Calculated properties

With r2SCAN, we obtain for AlCu (Pmma) (remark: doubtful) a ⟨v$_{F}$⟩ of 7.857 10⁵ m/s.

With MS2, we obtain for CsCl-type TaMo (cell parameters taken from WMo) (remark: doubtful) a ⟨v$_{F}$⟩ of 8.944 10⁵ m/s.

Calculations on TaTiMo (P3m1) (cell parameters taken from TaWMo) with r2SCAN (remark: doubtful) yield a ⟨v$_{F}$⟩ of 3.437 10⁵ m/s.

With PBEsol, we obtain for Ru$_{2}$GeHf (P4/mmm) a ⟨v$_{F}$⟩ of 2.683 10⁵ m/s, a polycrystalline shear modulus in the Voigt-Reuss-Hill approximation of 76.93 GPa, a Young's modulus (Voigt–Reuss–Hill average) of 207.2 GPa, a C$_{11}$ of 348.8 GPa, a C$_{12}$ of 180.3 GPa and a C$_{13}$ of 141.9 GPa.